formula	symmetry	theory	σ$_{abs}$/V for a small spherical nanoparticle in water at λ = 400–700 nm [μm²/μm³]	σ$_{abs}$/V for a small spherical nanoparticle in water at λ = 700–1350 nm [μm²/μm³]
Cr3Fe	Cmmm	r²SCAN	8.7	3.9
cubic Cu$_{3}$ZrSe$_{4}$	P$\bar{4}$3m	r²SCAN	1.9	8.2
orthorhombic SrPdSnSb	Cmcm	r2SCAN+rVV10	23	7.3
rhombohedral BaNiPdGa	R3m	r²SCAN	25	7.1
CuZn2	Cmcm	r²SCAN	15	1.6
SrRh2Zn5	Immm	r²SCAN	25	5.2
MgHf5Ru6	Immm	r²SCAN	10	6.2
orthorhombic La$_{2}$Pd$_{3}$Al$_{9}$	Cmcm	r²SCAN	11	3.3